Computed values

Q: What does r2SCAN+rVV10 give for Ca2 In1 La1 Te4 (P2/m, monoclinic) (for T = 300 K)?
A: The frequency below which heat is carried in 100 nm grains (50%) is 45 cm-1 and the frequency below which heat is carried in 100 nm grains (90%) is 88 cm-1.

Task: estimate the r2SCAN result for Hf1 Li2 Mg1 Se4 (P2/m, monoclinic).
Answer: mean electron mass 0.49 m_e

Task: estimate the r2SCAN+rVV10 with HSE06 band edges result for P on Si's site in Si2SeS3 (Cm).
Answer: emission width at 300 K (electron capture at charge +1) 0.44 eV

Q: What does r2SCAN+D3(BJ) give for a 2D sheet of Hf2 S8 Ti1 Zr1 (Pm, monoclinic) (1 ML)?
A: The cleavage energy is 0.35 J/m2.

Task: estimate the r2SCAN+rVV10 result for C8H9NOS (P-1, triclinic).
Answer: electron density of states mass 11 m_e, effective density of conduction states at 300 K 9.6e+20 per cm³, distance to the next conduction band 0.07 eV, hole mass 4.1 m_e, hole density of states mass 6.3 m_e and effective density of valence states at 300 K 3.9e+20 per cm³

Q: What does PBEsol+DMFT give for Ge4 Hf1 Ni4 Zr2 (Immm, orthorhombic) (+1% [100] uniaxial strain)?
A: The theoretical band gap is 0.00 eV.

Task: estimate the r2SCAN result for Ga2 In2 P1 Sb3 (P3m1, trigonal).
Answer: lattice constant a 4.355 Å and lattice constant c 14.40 Å

Q: What does r2SCAN give for Mg2NiPt (I4/mmm)?
A: The states at the Fermi level is 0.24 per eV per atom.